Calculated properties

Compound & Space group & Functional & Conventional cell volume [Å³] & Number of atoms in the cell \\
\hline
Sr$_{2}$YSe$_{3}$ & I4/mmm, #139 & r²SCAN+rVV10 & 331.2 & 12 \\